First-principles data

With r2SCAN+rVV10, we obtain for C14H24Si2 (C2/m) (remark: doubtful) a reciprocal of the direction-averaged inverse hole effective mass of 2.716 m₀.